potassium chloride (KCl5) (Cm, no. 8) by r2SCAN+rVV10 shifted to the HSE06 gap → static index of refraction (electronic only) 1.84, ion-clamped dielectric constant 3.39, real refractive index (589 nm) 1.92, static electronic birefringence 0.599, optical anisotropy Δn (589 nm) 0.709, Abbe value 15
barium copper plutonium oxide (Ba3Cu2PuO9) (C2/m, no. 12) by r2SCAN shifted to the HSE06 gap → static index of refraction (electronic only) 2.89, ion-clamped dielectric constant 8.34, real refractive index (589 nm) 3.65, static electronic birefringence 0.292, optical anisotropy Δn (589 nm) 1.477, direct-transition absorption onset at α = 1 × 10⁴ cm⁻¹ 1.91 eV
LiGd2AsS2 (Immm, no. 71) by r2SCAN shifted to the HSE06 gap → static index of refraction (electronic only) 2.78, ion-clamped dielectric constant 7.75, real refractive index (589 nm) 3.53, static electronic birefringence 0.355, optical anisotropy Δn (589 nm) 1.123, direct-transition absorption onset at α = 1 × 10⁴ cm⁻¹ 1.90 eV
rubidium lithium strontium fluoride (Rb2Li2SrF7) (C2/m, no. 12) by r2SCAN shifted to the HSE06 gap → static index of refraction (electronic only) 2.33, ion-clamped dielectric constant 5.41, static electronic birefringence 1.712, optical anisotropy Δn (589 nm) 1.026, direct-transition absorption onset at α = 1 × 10⁴ cm⁻¹ 0.99 eV, computed onset–gap separation (E_onset − E_gap) 0.06 eV
Ba2TaO3N (Cmcm) by r2SCAN shifted to the HSE06 gap → static index of refraction (electronic only) 2.27, ion-clamped dielectric constant 5.15, real refractive index (589 nm) 2.43, static electronic birefringence 0.220, optical anisotropy Δn (589 nm) 0.486, direct-transition absorption onset at α = 1 × 10⁴ cm⁻¹ 1.98 eV
strontium zirconium vanadium oxide (Sr2ZrVO6) (P21/c, no. 14) by r2SCAN+U shifted to the HSE06 gap → static index of refraction (electronic only) 2.16, ion-clamped dielectric constant 4.67, real refractive index (589 nm) 2.30, static electronic birefringence 0.018, optical anisotropy Δn (589 nm) 0.055, direct-transition absorption onset at α = 1 × 10⁴ cm⁻¹ 2.66 eV
rubidium potassium lead sulfide (RbKPbS2) (C2/m, no. 12) by r2SCAN+rVV10 shifted to the HSE06 gap → static index of refraction (electronic only) 2.10, ion-clamped dielectric constant 4.39, real refractive index (589 nm) 2.27, static electronic birefringence 0.123, optical anisotropy Δn (589 nm) 0.349, direct-transition absorption onset at α = 1 × 10⁴ cm⁻¹ 1.92 eV
CaTi3O(PO4)3 (P21/m, no. 11) by r2SCAN+U shifted to the HSE06 gap → static index of refraction (electronic only) 1.75, ion-clamped dielectric constant 3.06, real refractive index (589 nm) 1.78, static electronic birefringence 0.039, optical anisotropy Δn (589 nm) 0.048, direct-transition absorption onset at α = 1 × 10⁴ cm⁻¹ 2.85 eV
CuGa3As2Te2 (P-4m2, no. 115) by r2SCAN+rVV10 shifted to the HSE06 gap → static index of refraction (electronic only) 3.29, ion-clamped dielectric constant 10.8, real refractive index (589 nm) 3.71, static electronic birefringence 0.093, optical anisotropy Δn (589 nm) 0.583, direct-transition absorption onset at α = 1 × 10⁴ cm⁻¹ 1.01 eV
C4H18Cl4MnN8O4 (P21/c, no. 14) by r2SCAN+rVV10 shifted to the HSE06 gap → static index of refraction (electronic only) 1.64, ion-clamped dielectric constant 2.70, real refractive index (589 nm) 1.66, static electronic birefringence 0.162, optical anisotropy Δn (589 nm) 0.171, Abbe value 49
vanadium fluoride (VF5) (Pnma, no. 62) by r2SCAN+rVV10 shifted to the HSE06 gap → static index of refraction (electronic only) 1.74, ion-clamped dielectric constant 3.04, real refractive index (589 nm) 1.79, static electronic birefringence 0.081, optical anisotropy Δn (589 nm) 0.089, Abbe value 25
NaTl2Br3 (Immm) by r2SCAN+rVV10 shifted to the HSE06 gap → static index of refraction (electronic only) 2.07, ion-clamped dielectric constant 4.30, real refractive index (589 nm) 2.17, static electronic birefringence 0.077, optical anisotropy Δn (589 nm) 0.095, Abbe value 15
LiMn2TiO6 (P1) by r2SCAN+U shifted to the HSE06 gap → static index of refraction (electronic only) 2.47, ion-clamped dielectric constant 6.11, real refractive index (589 nm) 2.76, static electronic birefringence 0.117, optical anisotropy Δn (589 nm) 0.209, direct-transition absorption onset at α = 1 × 10⁴ cm⁻¹ 1.90 eV
GdCuOSe (P4/nmm) by r2SCAN shifted to the HSE06 gap → static index of refraction (electronic only) 2.63, ion-clamped dielectric constant 6.90, real refractive index (589 nm) 2.83, static electronic birefringence 0.083, optical anisotropy Δn (589 nm) 0.133, direct-transition absorption onset at α = 1 × 10⁴ cm⁻¹ 2.50 eV
lithium plutonium bromide (LiPuBr4) (P2/m, no. 10) by r2SCAN+rVV10 shifted to the HSE06 gap → static index of refraction (electronic only) 1.81, ion-clamped dielectric constant 3.28, real refractive index (589 nm) 1.84, static electronic birefringence 0.075, optical anisotropy Δn (589 nm) 0.083, Abbe value 38
Ca4BiSbI2 (P2/m) by r2SCAN shifted to the HSE06 gap+SOC → static index of refraction (electronic only) 2.57, ion-clamped dielectric constant 6.62, real refractive index (589 nm) 3.08, static electronic birefringence 0.061, optical anisotropy Δn (589 nm) 0.263, direct-transition absorption onset at α = 1 × 10⁴ cm⁻¹ 1.76 eV
Cs2LiAsO4 (Cmc21, no. 36) by r2SCAN shifted to the HSE06 gap → static index of refraction (electronic only) 1.67, ion-clamped dielectric constant 2.79, real refractive index (589 nm) 1.69, static electronic birefringence 0.002, optical anisotropy Δn (589 nm) 0.002, Abbe value 55
AgV2(P2O7)2 (P-1) by r2SCAN+U shifted to the HSE06 gap → static index of refraction (electronic only) 1.92, ion-clamped dielectric constant 3.70, real refractive index (589 nm) 1.51, static electronic birefringence 0.285, optical anisotropy Δn (589 nm) 1.025, direct-transition absorption onset at α = 1 × 10⁴ cm⁻¹ 1.59 eV
TaAsPCl13 (Cmc21, no. 36) by r2SCAN+rVV10 shifted to the HSE06 gap → static index of refraction (electronic only) 1.88, ion-clamped dielectric constant 3.54, real refractive index (589 nm) 1.94, static electronic birefringence 0.008, optical anisotropy Δn (589 nm) 0.007, Abbe value 20
Ru2O3F3 (R-3) by r2SCAN shifted to the HSE06 gap → static index of refraction (electronic only) 3.48, ion-clamped dielectric constant 12.1, real refractive index (589 nm) 3.99, static electronic birefringence 1.021, optical anisotropy Δn (589 nm) 1.257, direct-transition absorption onset at α = 1 × 10⁴ cm⁻¹ 1.35 eV
Li2SiOS2 (Cmc21, no. 36) by r2SCAN shifted to the HSE06 gap → static index of refraction (electronic only) 1.88, ion-clamped dielectric constant 3.54, real refractive index (589 nm) 1.92, static electronic birefringence 0.172, optical anisotropy Δn (589 nm) 0.193, Abbe value 31
RaBrF (P4/nmm, no. 129) by r2SCAN+rVV10 shifted to the HSE06 gap → static index of refraction (electronic only) 1.78, ion-clamped dielectric constant 3.15, real refractive index (589 nm) 1.80, static electronic birefringence 0.011, optical anisotropy Δn (589 nm) 0.012, Abbe value 45
cesium thallium cerium bromide (CsTlCeBr6) (P-31c, no. 163) by r2SCAN+rVV10 shifted to the HSE06 gap → static index of refraction (electronic only) 1.88, ion-clamped dielectric constant 3.55, real refractive index (589 nm) 2.08, static electronic birefringence 0.081, optical anisotropy Δn (589 nm) 0.208, direct-transition absorption onset at α = 1 × 10⁴ cm⁻¹ 2.34 eV
potassium terbium sulfide (KTbS2) (R-3m, no. 166) by r2SCAN+rVV10 shifted to the HSE06 gap → static index of refraction (electronic only) 2.16, ion-clamped dielectric constant 4.65, real refractive index (589 nm) 2.25, static electronic birefringence 0.104, optical anisotropy Δn (589 nm) 0.131, Abbe value 16